Formula  Space group  Theory  Remark  Result
VFeCl<sub>6</sub>  No. 15  HSE  -  maximum absolute local magnetic moment on Fe (atomic-sphere integration) 4.09 μ_B; maximum absolute local magnetic moment on V (atomic-sphere integration) 1.74 μ_B; maximum absolute local magnetic moment on Cl (atomic-sphere integration) 0.11 μ_B
GaEr<sub>2</sub>Te  No. 63  Boltzmann equation in r2SCAN  without scattering by electrons; metallic, and in good metals electrons carry most of the heat; the lattice part leaves out scattering by electrons, so may be too high  κ<sub>L</sub> anisotropy (max/min) at 300 K from the r²SCAN phonon BTE 2.39; smallest principal value of the lattice thermal conductivity tensor at 300 K from the Boltzmann transport equation with r²SCAN 2.90 W m-1 K-1; average κ<sub>L</sub> (r2SCAN, 300 K) 5.58 W m-1 K-1